We ran r2SCAN with the gap of HSE06, with independent particles on Li3AlMo2O14As2 (P-1) and found that its imaginary part of the film's refractive index at 532 nm is 0.00 and its 532 nm refractive index (RI) of the film is 2.03.